Simulation summary

| formula | symmetry | theory | N(EF) with SOC [per eV per atom] |
|---|---|---|---|
| In5GaSn4 | #123 | r2SCAN | 0.50 |